Calculated properties

Task: estimate the r2SCAN result for CaCuP [P6$_3$/mmc].
Answer: unit cell volume (Z = 2) 109.8 Å³ and volume per atom 18.30 Å³

Q: What does PBEsol give for KNbF$_6$ [Fm$\bar{3}$m]?
A: The unit cell volume (32 atoms) is 746.1 Å³ and the volume per atom is 23.32 Å³.

Q: What does r2SCAN+rVV10 give for BiBO$_3$ [P3$_2$]?
A: The unit cell volume (Z = 3) is 187.2 Å³.

Q: What does PET-OMat-S (machine-learned potential) give for HfNbCoSi$_2$ [C2/m]?
A: The unit cell volume (Z = 4) is 298.9 Å³ and the volume per atom is 14.94 Å³.

Task: estimate the r2SCAN+rVV10 result for La$_2$Ti$_3$O$_9$ [C2/m].
Answer: unit cell volume (56 atoms) 695.0 Å³

Q: What does r2SCAN+rVV10 give for VTiCN [R3m]?
A: The unit cell volume (hexagonal axes, 12 atoms) is 110.9 Å³.

Task: estimate the SG4 result for SrCaSc2P2O2 [Pm].
Answer: unit cell volume 175.8 Å³ and number of formula units Z 1

Task: estimate the r2SCAN result for TiNiPt$_2$ [I4/mmm].
Answer: unit cell volume 111.8 Å³, number of atoms in the cell 8 and volume per atom 13.97 Å³

Q: What does LDA give for GeSi$_5$ [P3m1]?
A: The unit cell volume (6 atoms) is 120.8 Å³.

Task: estimate the r2SCAN+rVV10 result for Y$_6$GaTe$_3$S$_2$ [C2/m].
Answer: unit cell volume 617.3 Å³ and number of atoms in the cell 24

Q: What does rMS-RPBEl give for Sr$_2$AuP [Fm$\bar{3}$m]?
A: The unit cell volume is 439.1 Å³ and the number of formula units Z is 4.

Task: estimate the r2SCAN+U result for LiCr$_2$NbVO$_8$ [Cc].
Answer: unit cell volume (Z = 4) 589.2 Å³

Task: estimate the vdW-DF2 result for HfMoSe3Te [P3m1].
Answer: unit cell volume (Z = 1) 164.6 Å³ and volume per atom 27.43 Å³

Q: What does r2SCAN give for PtIn$_4$Ga [I4$_1$/amd]?
A: The unit cell volume is 552.7 Å³ and the number of formula units Z is 4.

Task: estimate the r2SCAN result for ZnGa2S4 [I-42m].
Answer: unit cell volume (14 atoms) 291.1 Å³

Q: What does r2SCAN give for Sc$_4$MoN$_4$ [Cmcm]?
A: The unit cell volume is 1722 Å³ and the number of formula units Z is 16.

Q: What does r2SCAN+rVV10 give for KAgPaSe$_3$ [Cmcm]?
A: The unit cell volume is 661.7 Å³, the number of atoms in the cell is 24 and the volume per atom is 27.57 Å³.

Q: What does PET-OMat-S+D3(BJ) (machine-learned potential) give for BiSb$_3$Se$_2$Te$_4$ [Pm]?
A: The unit cell volume is 306.1 Å³, the number of formula units Z is 1 and the volume per atom is 30.61 Å³.

Q: What does r2SCAN give for Pb$_3$Ge$_5$ [Pmm2]?
A: The unit cell volume is 235.2 Å³ and the number of atoms in the cell is 8.

Q: What does r2SCAN+U give for Ba4PuNb3O12 [No. 229]?
A: The unit cell volume is 593.6 Å³ and the number of formula units Z is 2.

Task: estimate the r2SCAN result for AgBe2GaSe4 [No. 121].
Answer: unit cell volume (16 atoms) 332.6 Å³

Task: estimate the r2SCAN+rVV10 result for Sr$_2$Ca$_5$Zn$_2$As$_2$Se$_6$ [P$\bar{3}$m1].
Answer: unit cell volume (Z = 1) 428.4 Å³ and volume per atom 25.20 Å³

Task: estimate the SevenNet-0 (machine-learned potential) result for La$_3$GaC [C2/m] (remark: doubtful: it relaxed to a cell whose proportions differ from the given one's by over 8%).
Answer: unit cell volume (20 atoms) 552.1 Å³ and volume per atom 27.61 Å³

Task: estimate the HSE06 result for SnGe$_3$RuP$_4$ [P1].
Answer: unit cell volume 170.2 Å³, number of formula units Z 1 and volume per atom 18.91 Å³